Computed values

Cl<sub>2</sub>Re<sub>3</sub>Se<sub>4</sub>Tl (P-1, No. 2) by r²SCAN+rVV10 => unit cell volume (20 atoms) 472.0 Å³
CNbSiTa (R3m, No. 160) by LAK => unit-cell volume (hexagonal axes) 173.9 Å³, number of atoms in the cell 12
BaGa<sub>2</sub>H<sub>2</sub> (P-3m1, No. 164) by r2SCAN => unit cell volume (5 atoms) 87.52 Å³, volume per atom 17.50 Å³
O<sub>4</sub>VW (Cmmm, No. 65) by revPBE => cell volume (12 atoms) 132.1 Å³
Au<sub>5</sub>NbV<sub>4</sub> (P4/mmm, No. 123) by BEEF-vdW => unit-cell volume 161.7 Å³, number of formula units Z 1
Se<sub>3</sub>SiSn (P2<sub>1</sub>/c, No. 14) by rVV10 => unit cell volume 561.2 Å³, number of formula units Z 4
PbCu2S2 (I4/mmm) by r2SCAN => cell volume V 179.0 Å³, number of formula units Z 2, volume per atom 17.90 Å³
TiNb2Si2 (P4/mbm) by SOGGA11 => unit cell volume 158.8 Å³, number of atoms in the cell 10
Al<sub>6</sub>NiPtRh<sub>4</sub> (I4/mmm, No. 139) by HSE06 => cell volume 314.8 Å³, number of atoms in the cell 24
Ca2MnZn2As2O2 (I4/mmm) by r2SCAN => conventional cell volume (Z = 2) 295.6 Å³, volume per atom 16.42 Å³
BaP<sub>10</sub>Sn<sub>7</sub> (P1, No. 1) by PET-MAD-S 1.6+D3(BJ) (machine-learned potential) => volume of the unit cell 465.4 Å³, number of formula units Z 1
Ga<sub>4</sub>MnO<sub>8</sub>Zn (F-43m, No. 216) by r2SCAN => unit cell volume 593.6 Å³, number of formula units Z 4, volume per atom 10.60 Å³
Y4Fe9Ge2Si3 (R-3m) by PBE => conventional cell volume (hexagonal axes) 813.2 Å³, number of formula units Z 3
Ge<sub>2</sub>O<sub>6</sub>Ti (C2, No. 5) by rigid-ion Morse (force field) => cell volume (18 atoms) 317.1 Å³, volume per atom 17.62 Å³
alpha-ZrI2 (P21/m) by r²SCAN+rVV10 => unit cell volume 385.9 Å³, number of atoms in the cell 12, volume per atom 32.16 Å³
CSi11 (P3m1) by r2SCAN => volume of the conventional unit cell (12 atoms) 222.7 Å³
cubic perovskite KNbO<sub>3</sub> by HSE06+D3 => unit cell volume (Z = 1) 61.80 Å³
CLu<sub>3</sub>Mg (Pm-3m, No. 221) by r2SCAN => volume of the conventional unit cell (Z = 1) 113.1 Å³
half-Heusler ScPtSb (F-43m) by r2SCAN => cell volume (12 atoms) 256.3 Å³
Ag<sub>2</sub>BaSSe (I4cm, No. 108) by r²SCAN+rVV10 => unit cell volume 537.6 Å³, number of formula units Z 4
Co<sub>2</sub>MoRu (I4/mmm, No. 139) by PBEsol => volume of the conventional unit cell (Z = 2) 96.48 Å³
CaH<sub>6</sub>O<sub>6</sub>Pt (P-31c, No. 163) by r²SCAN+rVV10 => cell volume (Z = 2) 266.3 Å³
B<sub>6</sub>Ta<sub>5</sub> (Cmmm, No. 65) by SevenNet-0 (machine-learned potential) => volume of the unit cell 237.7 Å³, number of formula units Z 2
HfSiO4 (I41/amd) by r2SCAN => unit-cell volume 258.7 Å³, number of atoms in the cell 24, volume per atom 10.78 Å³
O3-NaO<sub>2</sub>Sc (R-3m, No. 166) by r2SCAN => unit-cell volume (hexagonal axes, 12 atoms) 140.1 Å³
AlCu<sub>2</sub>Sr (C2/m, No. 12) by PBEsol => unit cell volume 164.7 Å³, number of atoms in the cell 8, volume per atom 20.58 Å³
Cd<sub>2</sub>HgTe<sub>3</sub> (I-4m2, No. 119) by PET-OMAD-S+D3(BJ) (machine-learned potential) => conventional cell volume 397.2 Å³, number of formula units Z 2
Ba2PdGa (R3m) by rev-vdW-DF2 => conventional cell volume (hexagonal axes, Z = 3) 445.4 Å³, volume per atom 37.12 Å³
Fe<sub>2</sub>Ni<sub>5</sub>Pt (Pmmm, No. 47) by EAM (force field) => unit cell volume (8 atoms) 90.36 Å³
AsBaCaCdP (Cmc2<sub>1</sub>, No. 36) by PBEsol => cell volume V 533.4 Å³, number of atoms in the cell 20
AgAl2AsSe2 (I-4m2) by PBEsol => conventional cell volume 284.5 Å³, number of atoms in the cell 12
MnI<sub>2</sub>·4H<sub>2</sub>O (P4/m, No. 83) by r²SCAN+rVV10 => unit cell volume (15 atoms) 214.3 Å³, volume per atom 14.29 Å³